Task: estimate the r2SCAN+SOC result for Ni4RhPt5 [P4/mmm].
Answer: μ₀H_K 16 T, magnetic hardness parameter √(K/(μ₀M_s²)) 3.76, upper limit of the energy product 66 kJ/m³ and spin magnetisation 0.57 T

Q: What does r2SCAN+SOC give for Fe6IrSi [P4/mmm, tetragonal]?
A: The μ₀H_K is 1.2 T, the magnetic hardness parameter √(K/(μ₀M_s²)) is 0.54, the upper limit of the energy product is 796 kJ/m³ and the spin magnetisation is 2.00 T.